First-principles data

Formula & Space group & Case & Theory & Remark & Result \\
\hline
stannite-type Ag2ZnSnS4(103) contacted by orthorhombic Pd7Se4(100) & - & - & r2SCAN+rVV10 with HSE06 band edges & this method failed a lab check: a barrier's change between two metals on one substrate & Schottky barrier to the conduction band 0.49 eV; Schottky barrier to the valence band 0.84 eV \\
Co2Pt3Cu & P4/mmm & - & r²SCAN & - & n(Co 3d) per atom summed over filled states 7.6; occupied Co 3d band centre relative to EF -2.75 eV; n(Pt 5d) per atom summed over filled states 9.0; occupied Pt 5d band centre relative to EF -3.59 eV; n(Cu 3d) per atom summed over filled states 9.7; occupied Cu 3d band centre relative to EF -2.46 eV \\
InAl3Bi4 & Cm & - & PET-OMAD-S (machine-learned potential) & - & cell volume per atom 33.4 Å3/atom \\
Sr2ZnP2 & Cmc21 & - & r2SCAN+rVV10 & - & average Sr Bader charge 1.41 e; average Zn Bader charge 0.43 e; average P Bader charge -1.63 e \\
MgZrCu2 & P63/mmc & - & r²SCAN & - & unscreened free-electron (Drude) plasma energy 3.74 eV; smallest principal Drude plasma energy ħω_p 3.52 eV; ħω of the lowest plasmon 13.44 eV; solar absorptance of an opaque sample 46 %; T_vis of a 10 nm film 29 %; spectral width of the hyperbolic regime 0.00 eV \\
Cs2CdSe2O6 & R-3m & - & r²SCAN & - & ωLO,max 801 cm^-1 \\
MgLa2O4 & I4/mmm & - & r²SCAN & - & static dielectric constant ε0 45.5 \\
IrY3Ge3 & C2/m & - & r²SCAN & - & shortest Ir–Ge bond length 2.48 angstrom; NN Ge–Ge separation 2.65 angstrom; shortest Y–Ge bond length 2.94 angstrom \\
NaAuS2O8 & P21/c & p-type conduction & r2SCAN + SOC & The holes are so heavy that they may hop rather than move in bands, which the calculation assumes & S (900 K, doping 1e+18 cm⁻³) 828 uV/K; S (900 K, doping 1e+19 cm⁻³) 630 uV/K; S (900 K, doping 1e+20 cm⁻³) 432 uV/K; S (900 K, doping 1e+21 cm⁻³) 234 uV/K \\
marcasite-type nickel diselenide & - & (100) facet, 7.3 Å thick film & r²SCAN & - & surface energy per unit area 0.77 J/m^2 \\
Au4Cu2La3 & C2/m & - & r²SCAN & - & mean atoms-in-molecules (AIM) basin volume for La 21.9 Å³; mean atoms-in-molecules (AIM) basin volume for Cu 17.7 Å³; mean atoms-in-molecules (AIM) basin volume for Au 26.9 Å³ \\
NpSm3Rb4S8 & R-3m & - & r2SCAN+rVV10 & 4f levels left out & ΔE_hull 0.0 meV/atom; density 4.72 g/cc; non-4f contribution to the total magnetic moment 4 μB per formula unit; ΔEf with SOC -2.076 eV/atom \\
Co3ZrSi2 & P6/mmm & - & PBEsol & - & frequency of the lowest Γ-point optical mode (negative values denote imaginary frequencies) -40.45 cm^-1 \\
Ni4MnLa & P-6m2 & - & r²SCAN & - & formation energy of the most stable exchange antisite pair -0.19 eV \\
Pu2CuLiS5 & Cmc21 & - & r²SCAN & - & DOS at EF 0.63 per eV per atom \\
WAcO4 & C2/c & - & r2SCAN+U shifted to the HSE06 gap & - & refractive index at 589 nm in a direction 57° from the a axis 2.20; refractive index nb at 589 nm 2.21; n(589 nm) at 19° from c 2.26 \\
LaCe3Pr2N6 & C2/m & - & r²SCAN & 4f levels left out & computed bandgap energy 0.00 eV \\
ZnSiAsP & I212121 & Va_P & r2SCAN with HSE06 band edges & - & FWHM at 300 K of the luminescence from hole capture by a centre of charge -1 0.38 eV \\
Cu2BiLaO2Se2 & P4mm & F_O & HSE06 & - & (+/0) thermodynamic transition level above the valence band edge 1.01 eV; (+/0) thermodynamic transition level below the conduction band edge 0.00 eV \\
Ti6Ge3As2 & Ibam & - & r²SCAN & - & density 6.29 g/cc; energy relative to competing phases 60 meV/atom; cohesive energy 4.94 eV/atom; total DOS at the Fermi energy 0.54 per eV per atom \\
Pb5SrTe6 & C2/m & - & B1WC & - & computed bandgap energy 1.63 eV \\
ZrAg8 & I4/mmm & - & EAM (force field) & without LO-TO splitting & highest optical phonon frequency at Γ 185 cm^-1 \\
PtBi/ZnTe(001) stack & - & - & r2SCAN with HSE06 band edges & this method failed its lab check & Schottky barrier to the conduction band 1.35 eV; Schottky barrier to the valence band 0.61 eV \\
lanthanum pentaphosphide (LaP5) & P21/m & - & r²SCAN & - & density-of-states mass of conduction electrons 1.6 mₑ; effective density of states in the conduction band at 300 K 4.9e+19 cm⁻³; ΔE to next CB 0.38 eV; mh 0.75 mₑ; DOS effective mass m*_DOS (holes) 0.98 mₑ; valence-band effective DOS at 300 K 2.4e+19 cm⁻³ \\